When PbCuAsO$_{4}$ (No. 2) is calculated with AMSET without the carriers' screening of phonons (r²SCAN's bands fitted to HSE06's, with spin-orbit coupling), the polar optical phonon (POP) fraction of intrinsic electron scattering at 600 K is 98 %, the thermoelectric power factor (PF) anisotropy ratio, best/worst axis, with electron doping optimised for the best axis (AMSET, T = 600 K) is 2.1, the maximum n-type power factor along the best axis at 600 K (AMSET) is 2.9 μW/(cm K²), the σ (AMSET, n$_{e}$ = 10¹⁹ cm⁻³, T = 600 K) is 6 S/cm and the electron mobility at n = 10¹⁹ cm⁻³ and 600 K (AMSET) is 3 cm2/V·s.

When Sc$_{4}$OsGa$_{3}$ (No. 123) is calculated with r2SCAN, the plasma energy is 3.34 eV, the rms band velocity at the Fermi level is 4.92 ×10⁵ m/s, the figure of merit ρ$_{0λ}$ is 25.3 ×10⁻¹⁶ Ω m², the plasma frequency along the direction where it is lowest is 3.18 eV, the maximum Drude plasma frequency is 3.42 eV and the ρ × λ (best axis) is 23.8 ×10⁻¹⁶ Ω m².

We ran HSE06 on the Zr$_\text{Hf}$–Ba$_\text{Hf}$ pair in baddeleyite-type HfO$_{2}$ and found that its binding energy (isolated defects minus complex) for Ba$_\text{Hf}$′′ + Zr$_\text{Hf}^{×}$ → (Ba$_\text{Hf}$–Zr$_\text{Hf}$)′′ is 0.04 eV.

When Pm-3m LaCd(100) on Fm-3m CaO(100) is calculated with r²SCAN+rVV10 (remark: this method failed a lab check: work of separation), the W$_{sep}$ is 0.733 J/m².